DFT results

crystal & space group & system & functional & result \\
\hline
ReRu2GaGe4 & P-4n2 & - & r2SCAN, harmonic & first phonon band gap edge ratio from r2SCAN (upper/lower, 1 when there is no gap) 1; zero-point energy (r2SCAN) 34.4 meV/atom; DFT (r2SCAN) vibrational entropy at T = 298 K 247.2 J/(mol K) \\
Pd3Sn2P & Cmc21 & - & r2SCAN, harmonic & first phonon band gap edge ratio from r2SCAN (upper/lower, 1 when there is no gap) 1.17; zero-point energy (r2SCAN) 26.8 meV/atom; DFT (r2SCAN) vibrational entropy at T = 298 K 227.4 J/(mol K) \\
Rb2WO4 (dirubidium tungstate) & C2/m & - & r2SCAN, harmonic & first phonon band gap edge ratio from r2SCAN (upper/lower, 1 when there is no gap) 1.83; zero-point energy (r2SCAN) 54.2 meV/atom; DFT (r2SCAN) vibrational entropy at T = 298 K 226.8 J/(mol K) \\
CoNi2Si6 & Immm & - & r2SCAN, harmonic & first phonon band gap edge ratio from r2SCAN (upper/lower, 1 when there is no gap) 1; zero-point energy (r2SCAN) 56.1 meV/atom; DFT (r2SCAN) vibrational entropy at T = 298 K 174.6 J/(mol K) \\
AlHfF7 & P21/c & - & r2SCAN, harmonic & first phonon band gap edge ratio from r2SCAN (upper/lower, 1 when there is no gap) 1; zero-point energy (r2SCAN) 63.3 meV/atom; DFT (r2SCAN) vibrational entropy at T = 298 K 172.8 J/(mol K) \\
AgAlTe2 (silver aluminium telluride) & I-42d & - & r2SCAN, harmonic & first phonon band gap edge ratio from r2SCAN (upper/lower, 1 when there is no gap) 1.91; zero-point energy (r2SCAN) 26.4 meV/atom; DFT (r2SCAN) vibrational entropy at T = 298 K 167.2 J/(mol K) \\
Nb2Sn & I4/mmm & - & r2SCAN, harmonic & first phonon band gap edge ratio from r2SCAN (upper/lower, 1 when there is no gap) 1; zero-point energy (r2SCAN) 30.6 meV/atom; DFT (r2SCAN) vibrational entropy at T = 298 K 97.8 J/(mol K) \\
HgMo2Te4 & R-3m & - & r2SCAN+rVV10, harmonic & first phonon band gap edge ratio from r2SCAN (upper/lower, 1 when there is no gap) 1.3; zero-point energy (r2SCAN) 26.1 meV/atom; DFT (r2SCAN) vibrational entropy at T = 298 K 287.0 J/(mol K) \\
LiBC (lithium borocarbide) & P63/mmc & - & r2SCAN, harmonic & first phonon band gap edge ratio from r2SCAN (upper/lower, 1 when there is no gap) 1; zero-point energy (r2SCAN) 118.4 meV/atom; DFT (r2SCAN) vibrational entropy at T = 298 K 24.9 J/(mol K) \\
Sc7Pd3H8 & P4/mmm & element: H & r2SCAN, harmonic & first phonon band gap edge ratio from r2SCAN (upper/lower, 1 when there is no gap) 3.13; zero-point energy (r2SCAN) 110.8 meV/atom; DFT (r2SCAN) vibrational entropy at T = 298 K 342 J/(mol K); H phonon band center from r2SCAN 1126 cm-1; average force constant of the H atoms from the r2SCAN meta-GGA 76 N/m; single-axis r.m.s. atomic displacement √⟨u²⟩ of H at T = 0 K (r2SCAN meta-GGA) 0.1241 Å \\
MgWN2 & P63/mmc & - & r2SCAN, harmonic & first phonon band gap edge ratio from r2SCAN (upper/lower, 1 when there is no gap) 1.2; zero-point energy (r2SCAN) 82.8 meV/atom; DFT (r2SCAN) vibrational entropy at T = 298 K 54.0 J/(mol K) \\
HfTaC & Pnma & - & r2SCAN, harmonic & first phonon band gap edge ratio from r2SCAN (upper/lower, 1 when there is no gap) 2.63; zero-point energy (r2SCAN) 55.3 meV/atom; DFT (r2SCAN) vibrational entropy at T = 298 K 77.7 J/(mol K) \\
TiTaPd6 & P63/mmc & - & r2SCAN, harmonic & first phonon band gap edge ratio from r2SCAN (upper/lower, 1 when there is no gap) 1; zero-point energy (r2SCAN) 27.4 meV/atom; DFT (r2SCAN) vibrational entropy at T = 298 K 282.4 J/(mol K) \\
ordered In0.75Al1.25O3 & Ia-3d & - & r2SCAN, harmonic & first phonon band gap edge ratio from r2SCAN (upper/lower, 1 when there is no gap) 1.09; zero-point energy (r2SCAN) 79.3 meV/atom; DFT (r2SCAN) vibrational entropy at T = 298 K 79.0 J/(mol K) \\
Ca4Sc3N5 & R-3m & - & r2SCAN+rVV10, harmonic & first phonon band gap edge ratio from r2SCAN (upper/lower, 1 when there is no gap) 1; zero-point energy (r2SCAN) 58.2 meV/atom; DFT (r2SCAN) vibrational entropy at T = 298 K 239 J/(mol K) \\
LaGaTe2 & Cmcm & - & r2SCAN, harmonic & first phonon band gap edge ratio from r2SCAN (upper/lower, 1 when there is no gap) 1; zero-point energy (r2SCAN) 20.1 meV/atom; DFT (r2SCAN) vibrational entropy at T = 298 K 177.2 J/(mol K) \\